Simulation summary

r2SCAN gives orthorhombic SnO₂ (space group Pbcn) an effective hole mass parallel to b of 1.2 m0, an a-axis hole mass mh,a of 8.5 m0 and a mh* (∥ c) of 9.8 m0.

r²SCAN+U gives Fe4OF6 (space group P42/nmc) a mh* (∥ c) of 40 m0.

r²SCAN+rVV10 gives Na2HfBr6 (space group P-31m) a m* of holes parallel to the (001) plane of 4.5 m0 and a mh* (∥ c) of 0.51 m0.

r2SCAN gives scheelite-type LuVO₄ (space group I4₁/a) a m* of holes parallel to the (001) plane of 2.3 m0 and a mh* (∥ c) of 12 m0.

r²SCAN+rVV10 predicts that monoclinic Ba₂SnS₄ (space group P2₁/c) has an effective hole mass parallel to b of 2.5 m0, a mh* (7° from a) of 3.4 m0 and a hole effective mass at 7° from the c* axis of 14 m0.

r2SCAN predicts that orthorhombic Ba₃ReO₅Cl₂ (space group Cmcm) has a mh* (∥ c) of 12 m0.

r²SCAN+rVV10 predicts that tetragonal BaZnTiSe₄ (space group P4/nbm) has a m* of holes parallel to the (001) plane of 1.1 m0 and a mh* (∥ c) of 0.61 m0.

r2SCAN gives X2-Er₂SiO₅ a mh* (∥ c) of 1.4 m0 and an effective hole mass parallel to b of 18 m0.

r2SCAN gives monoclinic Na₂Zn₃SnP₄ (space group Cm) an effective hole mass parallel to b of 0.19 m0, a mh* (∥ c) of 0.81 m0 and a hole effective mass perpendicular to the bc plane of 5.2 m0.

r²SCAN+U predicts that monoclinic ZnCrF₅ (space group P2₁/c) has a hole effective mass at 4° from the c* axis of 14 m0, an effective hole mass parallel to b of 15 m0 and a mh* (4° from a) of 23 m0.

r2SCAN gives rhombohedral SrCaU₂O₈ (space group R3̄m) a m* of holes parallel to the (001) plane of 1.6 m0 and a mh* (∥ c) of 5.0 m0.

r²SCAN+rVV10 predicts that monoclinic Na₃NpO₄(OH)₂·6H₂O (space group C2/c) has a hole effective mass at 13° from the normal to the bc plane of 13 m0 and a hole effective mass at 13 degrees from the crystallographic c direction of 40 m0.